Simulation summary

We ran DFT-r2SCAN on Ag7GeO4 (No. 216) and found that its net magnetic moment μ is 0.00 μB per atom.
When the silver nickel chloride AgNiCl4 (No. 10) is calculated with r2SCAN+rVV10 (remark: the magnetic order is undecided), the net magnetic moment μ is 0.00 μB per atom.
We ran r2SCAN+rVV10 on Gd2NCl2 (No. 156) (remark: the magnetic order is undecided) and found that its net magnetic moment μ is 2.99 μB per atom.
We ran DFT-r2SCAN on Li2Be3GeN4 (No. 12) and found that its net magnetic moment μ is 0.00 μB per atom.
When the Ra-Pd-Zn compound RaPdZn (No. 187) is calculated with DFT-r2SCAN, the net magnetic moment μ is 0.00 μB per atom.
When LaEuO2Se (No. 107) is calculated with DFT-r2SCAN, the net magnetic moment μ is 1.20 μB per atom.
We ran r2SCAN+U on the rubidium nickel palladium fluoride Rb4NiPd3F12 (No. 166) and found that its net magnetic moment μ is 0.00 μB per atom.
We ran r2SCAN+rVV10 on Li3Ag9Au4Te8 (C2) and found that its net magnetic moment μ is 0.00 μB per atom.
When BaPO3 (P21/c) is calculated with DFT-PBE, the net magnetic moment μ is 0.00 μB per atom.
We ran DFT-r2SCAN on Rb2Pb(SeO3)2 (No. 166) and found that its net magnetic moment μ is 0.00 μB per atom.
When the potassium lanthanum magnesium arsenide KLaMg7As6 (No. 146) is calculated with DFT-r2SCAN, the net magnetic moment μ is 0.00 μB per atom.
When the zirconium titanium vanadium sulfide ZrTi2VS8 (No. 10) is calculated with DFT (LDA), the net magnetic moment μ is 0.05 μB per atom.
When the strontium silver telluride Sr5Ag6Te2 (No. 166) is calculated with r2SCAN+rVV10, the net magnetic moment μ is 0.00 μB per atom.
We ran DFT-r2SCAN on Ni2Pd4As3 (Amm2) and found that its net magnetic moment μ is 0.00 μB per atom.
When Zr5SiSb3 (No. 193) is calculated with r2SCAN+rVV10, the net magnetic moment μ is 0.00 μB per atom.
We ran DFT-r2SCAN on the Ba-Rh-Pb compound BaRh2Pb3 (No. 191) and found that its net magnetic moment μ is 0.00 μB per atom.
When NaHoS2 (R-3m) is calculated with DFT-r2SCAN (remark: 4f moments left out), the net magnetic moment μ is 0.00 μB per atom.
We ran DFT-r2SCAN on the Hf-Os-Cu-Be compound Hf3Os2CuBe (No. 107) and found that its net magnetic moment μ is 0.00 μB per atom.
We ran DFT-r2SCAN on RbAlTe2O8 (P-1) and found that its net magnetic moment μ is 0.00 μB per atom.
When CaNiPN (No. 129) is calculated with DFT-r2SCAN, the net magnetic moment μ is 0.00 μB per atom.
We ran optB86b-vdW on BiGaCl4 (Cm) and found that its net magnetic moment μ is 0.00 μB per atom.
When 1T-Nb2CS2 is calculated with rev-vdW-DF2, the net magnetic moment μ is 0.00 μB per atom.
We ran r2SCAN+rVV10 on lead pyrovanadate (Pb2V2O7) (No. 2) and found that its net magnetic moment μ is 0.00 μB per atom.
When the radium scandium gallium oxide Ra2ScGaO5 (No. 63) is calculated with DFT-r2SCAN, the net magnetic moment μ is 0.00 μB per atom.
When beta-strontium cyanamide is calculated with DFT-HSE06, the net magnetic moment μ is 0.00 μB per atom.
When lead metagermanate (PbGeO3) (No. 99) is calculated with DFT-HSE06, the net magnetic moment μ is 0.00 μB per atom.
When the calcium iron oxide CaFe2O6 (No. 162) is calculated with r2SCAN+U, the net magnetic moment μ is 0.00 μB per atom.
When the sodium beryllium sulfide Na2Be3S4 (No. 115) is calculated with DFT-r2SCAN, the net magnetic moment μ is 0.00 μB per atom.
We ran DFT-r2SCAN on NaLi2MnP2 (I-42d) and found that its net magnetic moment μ is 0.67 μB per atom.
We ran r2SCAN+rVV10 on Sr2GeSe4 (No. 4) and found that its net magnetic moment μ is 0.00 μB per atom.
When NaNbS2 (R3m) is calculated with r2SCAN+rVV10, the net magnetic moment μ is 0.00 μB per atom.
When the lithium iron fluoride Li2FeF6 (No. 12) is calculated with r2SCAN+U, the net magnetic moment μ is 0.00 μB per atom.